Computed values

crystal, symmetry, case, theory, remark, theoretical energy gap [eV], expt.
LaPdIn2Si, #44, -, optB88-vdW, -, 0.0, -
FrDyTe4, #125, -, HSE06 hybrid DFT, 4f levels left out, 0.7, -
Y3Au2In, P4/mmm, +2% biaxial strain in the (100) plane, HSE06 hybrid DFT, -, 0.0, -
Nb4Mn4Ru4Al3Ga, P-43m, -, vdW-DF-cx, -, 0.0, -
CsAuHgS2, #67, -, HSE06 hybrid DFT, -, 2.5, -
Ge3Si5, I-42m, -, QSGW, -, 1.1, -
C6H8FNO2, #19, -, r2SCAN+rVV10, -, 5.9, -
Ba2SrZn2Ge2, #166, -, r2SCAN+rVV10, -, 0.0, -
Te2I (ditellurium iodide), #62, -, HSE06 hybrid DFT, -, 0.8, "Te2I (phase not stated): band gap = 0.69 eV (single crystal, thermal gap from conductivity, electrical conductivity vs temperature)"
Na2BaMn(PO4)2, #164, -, r2SCAN+U, -, 4.5, -
BaCaCu8As4, C2/m, -, HSE06 hybrid DFT, -, 0.0, -
Ca3Al2TiSi3O13F2, P-1, -, r2SCAN meta-GGA, -, 3.7, -
Bi3(TeO6)(BO3), #173, based on the r2SCAN crystal structure, HSE06 with spin-orbit coupling, -, 3.6, -
Ba2InAsSe5, #36, -, HSE06 hybrid DFT, -, 1.7, -
Cu2ZnSnSe2S2, #5, -, r2SCAN meta-GGA, -, 0.3, -
RuRh4Ga5, #123, -, r2SCAN meta-GGA, -, 0.0, -